{"formula": "MgSe2", "sg": "Pnnm", "xc": "r2SCAN+rVV10, harmonic", "upper bound over lower bound of the lowest forbidden phonon frequency range (DFT-r2SCAN, 1 if there is none)": 1.31, "phonon zero-point energy computed with the r2SCAN functional [meV per atom]": 31.8, "lattice vibrational entropy (r2SCAN, T = 298 K) [J/(mol K)]": 102.0}
{"formula": "germanium monosulfide (GeS)", "sg": "Cmcm", "xc": "r2SCAN+rVV10, harmonic", "upper bound over lower bound of the lowest forbidden phonon frequency range (DFT-r2SCAN, 1 if there is none)": 1.17, "phonon zero-point energy computed with the r2SCAN functional [meV per atom]": 40.2, "lattice vibrational entropy (r2SCAN, T = 298 K) [J/(mol K)]": 63.2, "measured": "GeS (Pnma): standard entropy 71 J/(mol K) (298.15 K)"}
{"formula": "As2SeS2", "sg": "Pmn21", "xc": "r2SCAN+rVV10, harmonic", "upper bound over lower bound of the lowest forbidden phonon frequency range (DFT-r2SCAN, 1 if there is none)": 1.15, "phonon zero-point energy computed with the r2SCAN functional [meV per atom]": 35.2, "lattice vibrational entropy (r2SCAN, T = 298 K) [J/(mol K)]": 169.5}
{"formula": "Sc2InS", "sg": "P63/mmc", "xc": "r2SCAN, harmonic", "upper bound over lower bound of the lowest forbidden phonon frequency range (DFT-r2SCAN, 1 if there is none)": 1.32, "phonon zero-point energy computed with the r2SCAN functional [meV per atom]": 36.8, "lattice vibrational entropy (r2SCAN, T = 298 K) [J/(mol K)]": 127.2}
{"formula": "GaSiO3", "sg": "P-31m", "xc": "r2SCAN, harmonic", "upper bound over lower bound of the lowest forbidden phonon frequency range (DFT-r2SCAN, 1 if there is none)": 1, "phonon zero-point energy computed with the r2SCAN functional [meV per atom]": 91.0, "lattice vibrational entropy (r2SCAN, T = 298 K) [J/(mol K)]": 63.5}
{"formula": "Zn4O3S", "sg": "Pmn21", "xc": "r2SCAN, harmonic", "upper bound over lower bound of the lowest forbidden phonon frequency range (DFT-r2SCAN, 1 if there is none)": 1.15, "phonon zero-point energy computed with the r2SCAN functional [meV per atom]": 53.2, "lattice vibrational entropy (r2SCAN, T = 298 K) [J/(mol K)]": 192.0}
{"formula": "marcasite-type ruthenium diantimonide (RuSb2)", "case": "element: Sb", "xc": "r2SCAN+rVV10, harmonic", "upper bound over lower bound of the lowest forbidden phonon frequency range (DFT-r2SCAN, 1 if there is none)": 1, "phonon zero-point energy computed with the r2SCAN functional [meV per atom]": 30.9, "lattice vibrational entropy (r2SCAN, T = 298 K) [J/(mol K)]": 98.1, "average vibrational frequency of Sb (r2SCAN) [cm-1]": 153, "Sb-sublattice mean force constant at the r2SCAN level [N/m]": 185, "one-dimensional root-mean-square displacement of antimony at 0 K from r2SCAN [Å]": 0.0322}
{"formula": "AlB12C6N10", "sg": "Amm2", "xc": "r2SCAN+rVV10, harmonic", "upper bound over lower bound of the lowest forbidden phonon frequency range (DFT-r2SCAN, 1 if there is none)": 1, "phonon zero-point energy computed with the r2SCAN functional [meV per atom]": 152.4, "lattice vibrational entropy (r2SCAN, T = 298 K) [J/(mol K)]": 220}
{"formula": "Mg6Be24Se25S5", "sg": "P-4m2", "case": "element: Mg", "xc": "r2SCAN+rVV10, harmonic", "upper bound over lower bound of the lowest forbidden phonon frequency range (DFT-r2SCAN, 1 if there is none)": 1, "phonon zero-point energy computed with the r2SCAN functional [meV per atom]": 57.3, "lattice vibrational entropy (r2SCAN, T = 298 K) [J/(mol K)]": 1362, "average vibrational frequency of Mg (r2SCAN) [cm-1]": 277, "force constant averaged over Mg atoms (DFT, r2SCAN with dispersion) [N/m]": 130}
{"formula": "SrCaTi2O6", "sg": "R3", "xc": "r2SCAN, harmonic", "upper bound over lower bound of the lowest forbidden phonon frequency range (DFT-r2SCAN, 1 if there is none)": 1.29, "phonon zero-point energy computed with the r2SCAN functional [meV per atom]": 62.8, "lattice vibrational entropy (r2SCAN, T = 298 K) [J/(mol K)]": 200}
{"formula": "Ra2Pd2Au", "sg": "Cmce", "xc": "r2SCAN, harmonic", "upper bound over lower bound of the lowest forbidden phonon frequency range (DFT-r2SCAN, 1 if there is none)": 1, "phonon zero-point energy computed with the r2SCAN functional [meV per atom]": 13.6, "lattice vibrational entropy (r2SCAN, T = 298 K) [J/(mol K)]": 268.0}
{"formula": "AgZn2BO4", "sg": "Pmn21", "xc": "r2SCAN, harmonic", "upper bound over lower bound of the lowest forbidden phonon frequency range (DFT-r2SCAN, 1 if there is none)": 1.15, "phonon zero-point energy computed with the r2SCAN functional [meV per atom]": 75.2, "lattice vibrational entropy (r2SCAN, T = 298 K) [J/(mol K)]": 162.4}
{"formula": "Zr3NiAl2N", "sg": "Fd-3m", "xc": "r2SCAN, harmonic", "upper bound over lower bound of the lowest forbidden phonon frequency range (DFT-r2SCAN, 1 if there is none)": 1.03, "phonon zero-point energy computed with the r2SCAN functional [meV per atom]": 47.6, "lattice vibrational entropy (r2SCAN, T = 298 K) [J/(mol K)]": 169.4}
{"formula": "B6As", "sg": "R-3m", "xc": "r2SCAN+rVV10, harmonic", "upper bound over lower bound of the lowest forbidden phonon frequency range (DFT-r2SCAN, 1 if there is none)": 1.04, "phonon zero-point energy computed with the r2SCAN functional [meV per atom]": 121.4, "lattice vibrational entropy (r2SCAN, T = 298 K) [J/(mol K)]": 54.6}
{"formula": "SrBeBiH", "sg": "R-3m", "xc": "r2SCAN, harmonic", "upper bound over lower bound of the lowest forbidden phonon frequency range (DFT-r2SCAN, 1 if there is none)": 2.37, "phonon zero-point energy computed with the r2SCAN functional [meV per atom]": 78.1, "lattice vibrational entropy (r2SCAN, T = 298 K) [J/(mol K)]": 109.2}
{"formula": "ScMg11Hg", "sg": "C2/m", "case": "element: Sc", "xc": "r2SCAN, harmonic", "upper bound over lower bound of the lowest forbidden phonon frequency range (DFT-r2SCAN, 1 if there is none)": 1, "phonon zero-point energy computed with the r2SCAN functional [meV per atom]": 32.4, "lattice vibrational entropy (r2SCAN, T = 298 K) [J/(mol K)]": 432, "average vibrational frequency of Sc (r2SCAN) [cm-1]": 99, "Sc-sublattice mean force constant at the r2SCAN level [N/m]": 27, "one-dimensional root-mean-square displacement of scandium at 0 K from r2SCAN [Å]": 0.0632}